Computed values

Sn3S2Br2 (C2/m) by r2SCAN+rVV10 → magnetization M 0.0 μB/atom
monoclinic Sr₂HgWO₆ (P2₁/c, monoclinic) by DFT-r2SCAN → magnetization M 0.0 μB/atom
tetragonal CsBrF₂ (P4/mmm, tetragonal) by DFT-r2SCAN → magnetization M 0.0 μB/atom
tetragonal Na₄HgCd₂Zn (P-4m2, tetragonal) by DFT-r2SCAN → magnetization M 0.0 μB/atom